1. RbNaNiO$_{3}$ in C2/c: r²SCAN unit-cell volume (Z = 4) 333.1 Å³, volume per atom 13.88 Å³
2. KAu$_{3}$Sn$_{2}$ in Cmcm: r²SCAN volume of the conventional unit cell 684.5 Å³, number of atoms in the cell 24